{"formula": "Zr2SnN", "sg": "R3m", "xc": "r²SCAN", "volume of the conventional unit cell (hexagonal axes, Z = 3) [Å³]": 207.4}
{"formula": "Mg2MoN4W", "sg": "P-6m2", "xc": "r²SCAN", "unit cell volume (8 atoms) [Å³]": 77.28}
{"formula": "BiTi2WZr4", "sg": "Amm2", "xc": "GGA-PBEsol", "cell volume V [Å³]": 321.8, "number of atoms in the cell": 16}
{"formula": "GaLu2N6Sc3", "sg": "Pm", "xc": "HSE", "cell volume V [Å³]": 141.6, "number of atoms in the cell": 12, "volume per atom [Å³]": 11.80}
{"formula": "arsenic (As)", "sg": "Pm-3m", "xc": "r2SCAN+D4", "conventional cell volume (1 atom) [Å³]": 19.53, "volume per atom [Å³]": 19.53}
{"formula": "As3Ge2Mg2P", "sg": "C2", "xc": "LDA", "unit cell volume [Å³]": 381.7, "number of formula units Z": 2}
{"formula": "BaNiAlSi2", "sg": "P-3m1", "xc": "r²SCAN", "volume of the conventional unit cell [Å³]": 1606, "number of formula units Z": 16}
{"formula": "TaTe2", "sg": "P21/m", "xc": "r2SCAN+rVV10", "volume of the conventional unit cell (Z = 2) [Å³]": 162.0}
{"formula": "AgAlAuY", "sg": "F-43m", "xc": "HSE", "cell volume V (16 atoms) [Å³]": 314.5}
{"formula": "GaS3Y4", "sg": "I4/mmm", "xc": "r²SCAN", "cell volume [Å³]": 358.1, "number of formula units Z": 2}
{"formula": "Ga3Al5N7Sb", "sg": "P3m1", "xc": "GGA-PBEsol", "volume of the unit cell [Å³]": 201.4, "number of formula units Z": 1}
{"formula": "β-germanium nitride", "xc": "GGA-PBE", "conventional cell volume [Å³]": 181.7, "number of atoms in the cell": 14}
{"formula": "Ba4Hf5O15Pb", "sg": "P4/mmm", "xc": "MACE-MPA-0 (machine-learned potential)", "unit cell volume [Å³]": 369.3, "number of atoms in the cell": 25}
{"formula": "chromium(II) chloride (CrCl2)", "sg": "Pnnm", "xc": "rVV10", "unit-cell volume (6 atoms) [Å³]": 134.3}
{"formula": "tetragonal indium monotelluride", "xc": "HISS", "volume of the unit cell (16 atoms) [Å³]": 526.9}
{"formula": "F3O3SbSe", "sg": "C2/m", "xc": "vdW-DF-cx", "unit cell volume [Å³]": 516.8, "number of atoms in the cell": 32}
{"formula": "CdCu2S4Si", "sg": "Aem2", "xc": "PET-OMat-S (machine-learned potential)", "volume of the conventional unit cell [Å³]": 640.5, "number of formula units Z": 4}
{"formula": "Ca2P3Pt7Sc", "sg": "I-4m2", "xc": "r²SCAN", "cell volume V (26 atoms) [Å³]": 443.0, "volume per atom [Å³]": 17.04}
{"formula": "tetragonal bismuth oxyiodide", "xc": "r2SCAN+rVV10", "cell volume V [Å³]": 147.2, "number of atoms in the cell": 6}
{"formula": "AgCeKTe3", "sg": "P21/m", "xc": "r2SCAN+rVV10", "unit cell volume [Å³]": 402.8, "number of atoms in the cell": 12}
{"formula": "AlGa2NP2", "sg": "I-4m2", "xc": "PBEsol+D3(BJ)", "cell volume [Å³]": 198.5, "number of atoms in the cell": 12}
{"formula": "GeNbTi", "sg": "I4/mmm", "xc": "r²SCAN", "unit cell volume [Å³]": 203.5, "number of formula units Z": 4}
{"formula": "KIOF4", "sg": "Cm", "xc": "r²SCAN", "volume of the unit cell [Å³]": 243.7, "number of formula units Z": 2, "volume per atom [Å³]": 17.41}
{"formula": "SeSn8Te7", "sg": "R3m", "xc": "r2SCAN+rVV10", "unit cell volume (hexagonal axes) [Å³]": 1510, "number of atoms in the cell": 48}